r2SCAN predicts that Ta$_2$Ga$_3$ (C2/m, #12) has a shear modulus μ of 82.3 GPa, an elastic modulus (E) of 209 GPa, a negative ratio of transverse to axial strain of 0.27, a calculated density of 11.7 g cm⁻³, a bulk modulus B of 151 GPa and an elastic anisotropy index Aᵁ of 0.59.